Computed values

Ti2WC2 (P4/mbm) by HSE12s -> cell volume (10 atoms) 103.5 Å³
TiTaW (Imma) by PET-OMAD-S (machine-learned potential) -> cell volume V (Z = 4) 199.7 Å³, volume per atom 16.64 Å³
CoPt2Ni (P-1) by MACE-MPA-0 (machine-learned potential) -> unit-cell volume (Z = 1) 54.79 Å³
ScV3O6 (R3) by DFT (r2SCAN) -> unit cell volume (hexagonal axes, 30 atoms) 312.5 Å³
ScTi4N5 (Immm) by DFT (r2SCAN) -> unit cell volume (20 atoms) 196.0 Å³
Ca4Cu5Si3 (Cm) by DFT (r2SCAN) -> unit cell volume (Z = 2) 438.2 Å³
VCl (Fm-3m) by DFT (LDA) (remark: not the ground state; doubtful) -> unit cell volume 119.0 Å³, number of atoms in the cell 8, volume per atom 14.88 Å³
Ir2Sn (Pnma) by hybrid DFT (HSE06) -> cell volume (12 atoms) 189.9 Å³, volume per atom 15.83 Å³
SrNi2Al (P63/mmc) by DFT (r2SCAN) -> conventional cell volume 157.8 Å³, number of atoms in the cell 8
SnGeO4 (I41md) by rigid-ion Morse (force field) -> cell volume V 256.5 Å³, number of atoms in the cell 24
Ta4Al3 (I4/mmm) by DFT (r2SCAN) -> unit cell volume 242.2 Å³, number of formula units Z 2
Li2YbTa2O7 (I4/mmm) by DFT (r2SCAN) -> volume of the unit cell (24 atoms) 280.3 Å³, volume per atom 11.68 Å³